Compound  Symmetry  Case  Method  Remark  Result
Li4Pt3Si  R32  electrons  HSE06 + SOC  -  thermopower S with 1e+18 carriers/cm³ at 900 K 5 uV/K; thermopower S with 1e+19 carriers/cm³ at 900 K 5 uV/K; thermopower S with 1e+20 carriers/cm³ at 900 K 5 uV/K; thermopower S with 1e+21 carriers/cm³ at 900 K 5 uV/K
monolayer HfS2 on IrO2(110)  -  -  r2SCAN+rVV10  -  unrelaxed work of adhesion 0.381 J m⁻²; interface distance d 2.31 Å; contact work function 6.01 eV; sheet-induced vacuum level shift -0.166 eV
monoclinic Zn2K2O3  C2/m  -  r2SCAN meta-GGA  -  splitting of the top two valence bands 0.12 eV
triclinic FeB2O4(001) surface  P-1  O-terminated, with B beneath  r2SCAN+U  -  perpendicular relaxation of the outermost oxygen atoms away from the slab's central plane -0.03 Å
rhombohedral RhInBa3O6  R-3c  -  r2SCAN meta-GGA  -  specific heat cv at 298 K 0.320 J/(g K)
orthorhombic Ga2InAg3Pd3Pt3  Cmm2  -  HSE06 hybrid DFT  -  enthalpy of formation -0.49 eV atom⁻¹
RuRh3  Pm-3m  -  r2SCAN meta-GGA  -  average net Bader charge per Ru atom 0.20 e; average net Bader charge per Rh atom -0.07 e
trigonal CdSr2H6  P-3m1  -  WC  -  calculated VBM–CBM gap 0.79 eV
rhombohedral Cr2CoGeO6  R3  -  r2SCAN+U  -  Co magnetic moment -2.54 μB
monoclinic Li4MnCr3P4O16  Pm  -  r2SCAN+U  -  μ0M 0.039 T
orthorhombic UTlSeS2  Pmmn  -  r2SCAN+rVV10  -  enthalpy of formation -1.17 eV atom⁻¹
triclinic ZrGaBiO5  P-1  -  r2SCAN+rVV10  -  volume per atom 12.8 A^3/atom
cubic Ir3Cr  Pm-3m  -  r2SCAN meta-GGA  -  enthalpy of formation -0.25 eV atom⁻¹
orthorhombic Al2In2N3As  Pmm2  -  mTASK  -  DOS near EF (about ±0.2 eV) 0.082 states/eV per atom
tetragonal Ga2TeSe4(100) surface  I4/m  terminated by 2 Se, with Ga2Te beneath  r2SCAN+rVV10  -  energy of occupied surface states above the valence band maximum 0.11 eV; lowest empty surface level below the bottom of the conduction band 0.15 eV; directionally averaged tensile surface stress 0.2 N/m
trigonal IrSiSe3  P-31m  temperature: 300  Boltzmann equation in r2SCAN+rVV10  -  r²SCAN+rVV10 κl,avg at room temperature 21.0 W/m·K; lattice thermal conductivity along the least conductive direction at room temperature (BTE, r2SCAN) 1.54 W/m·K; ratio of maximum to minimum directional lattice thermal conductivity at room temperature from the Boltzmann transport equation with the r2SCAN functional 19.87; mean relative spectral width of the phonon modes at room temperature from Boltzmann transport theory at the r²SCAN level 0.44 %; ratio of coherence conductivity κc to total lattice thermal conductivity κL at room temperature (BTE with the r2SCAN functional) 0.44 %
orthorhombic In3Ti5  Cmmm  -  PET-OMat-S (machine-learned potential)  without LO-TO splitting  highest Γ-point phonon frequency 242 cm⁻¹
Cu7Al  Fm-3m  -  r2SCAN meta-GGA  -  Cu RMS displacement per axis at 298 K 0.083 Å; Al RMS displacement per axis at 298 K 0.079 Å
K2ZrTeS2  Cmcm  -  HSE06 hybrid DFT  -  calculated VBM–CBM gap 1.68 eV
tetragonal MnMo3V4  P4/mmm  -  DFT (PBEsol)  -  enthalpy of formation -0.14 eV atom⁻¹
tetragonal AlAg6Mg  P4/mmm  -  HSE06 hybrid DFT  -  DOS near EF (about ±0.2 eV) 0.289 states/eV per atom
tetragonal Ni2ScSi2  I4/mmm  -  r2SCAN meta-GGA  -  number of 3d electrons per scandium atom in filled states 1.9; mean energy of the filled scandium 3d states measured from the Fermi level -2.24 eV; number of 3d electrons per nickel atom in filled states 8.9; mean energy of the filled nickel 3d states measured from the Fermi level -2.50 eV; number of 3p electrons per silicon atom in filled states 3.2; mean energy of the filled silicon 3p states measured from the Fermi level -3.94 eV
TiPdGe  P-62m  +2.4% uniaxial strain along [0001], other dimensions held  r2SCAN+SOC  -  DOS near EF (about ±0.2 eV) 0.535 states/eV per atom; E_strain 5.879 meV per atom; uniaxial stress σ (positive in tension) 4.717 GPa
hexagonal ordered SnTa0.5Nb0.5Te2  P-6m2  -  r2SCAN+rVV10  -  unscreened plasma energy of the conduction electrons 3.43 eV; lowest of the three principal unscreened plasma energies 1.65 eV; energy of the lowest-lying plasmon 17.51 eV; fraction of incident sunlight absorbed by an opaque specimen 53 %; light transmittance τv of a 10 nm layer 33 %; width of the energy range where the principal components of Re ε differ in sign 0.05 eV
Ge (001) with a TiRh3 overlayer  -  -  r2SCAN meta-GGA  -  interface energy per unit area 0.14 J m⁻²
orthorhombic Cd2At3Br  Pmm2  -  r2SCAN shifted to the HSE06 gap + SOC  -  calculated onset energy in excess of the band gap Eg 0.10 eV; direct absorption onset at α = 10 μm⁻¹ 2.64 eV; absorption coefficient at 589 nm from direct transitions 4.9 per μm; limiting efficiency of a 0.5-micrometre-thick solar cell based on the direct absorption spectrum 29.3 %
trigonal RuCoLiF6  P-31c  -  r2SCAN+U  -  nearest-neighbour Li–F distance 1.99 Å; nearest-neighbour Ru–F distance 2.01 Å; nearest-neighbour Co–F distance 2.03 Å
V2MoNi  P4/mmm  -  r2SCAN meta-GGA  metallic, and in good metals electrons carry most of the heat  B/G ratio 2.35; longitudinal acoustic velocity 6.36 km s⁻¹; transverse acoustic velocity 3.31 km s⁻¹; Debye-averaged speed of sound 3.71 km s⁻¹; Debye temp. 466 K; κ_min 1.3 W/m·K
orthorhombic RbCN  Pmmn  -  HSE06+BSE  -  binding energy of the lowest zero-momentum exciton 3.387 eV; lowest dipole-allowed exciton energy 3.756 eV; index of refraction n at a wavelength of 589 nm accounting for electron-hole attraction 1.556
monoclinic Ge2P2S6  P2_1/c  at 300 K  r2SCAN meta-GGA  -  frequency below which phonons contribute 50% of κL in 100 nm grains 38 cm⁻¹; frequency below which phonons contribute 90% of κL in 100 nm grains 119 cm⁻¹
P-3m1 CaMg2As2(0001) on P42/mnm SnO2(101)  -  -  r2SCAN+rVV10  -  work per unit area to separate the interface into two free surfaces 1.61 J m⁻²; d_min (film–substrate) 1.92 Å; dipole-induced potential shift at the interface -1.92 eV
tetragonal AlY2CaN  P4/mmm  -  r2SCAN meta-GGA  -  interband imaginary permittivity ε″ at 0.5 eV 26; interband imaginary permittivity ε″ at 0.75 eV 16; interband imaginary permittivity ε″ at 1 eV 14; interband imaginary permittivity ε″ at 1.25 eV 11; interband imaginary permittivity ε″ at 1.5 eV 12; interband imaginary permittivity ε″ at 2 eV 16